DFT results

Task: estimate the DFT-PBE result for tin tungstate (P3_121).
Answer: net magnetic moment μ 0.00 μB/atom

Task: estimate the DFT-PBEsol result for ThRhH6 (R-3m).
Answer: net magnetic moment μ 0.00 μB/atom